DFT results

Crystal & Space group & Functional & Energy above hull [meV/atom] & Cohesive energy [eV/atom] & States at Fermi level [per eV per atom] & Unenhanced Sommerfeld coefficient [mJ/(mol K²)] & Density [g/cm³] & Formation energy with spin-orbit coupling [eV/atom] \\
\hline
TiRhPtIn & I$\bar{4}$m2, tetragonal & DFT-r2SCAN & 25 & 5.35 & 0.23 & 2.12 & 12.06 & -0.785 \\